Formula & Symmetry & Functional & max. clamped EO coefficient r$_{ij}$ [pm/V] & Maximum clamped n³r/ε (ε along the applied field) [pm/V] & n³r^S in the optimum orientation [pm/V] \\
\hline
defect chalcopyrite CdGa2Se4 & I-4 & at 0 K, r2SCAN & 4.51 & 7.68 & 75.4 \\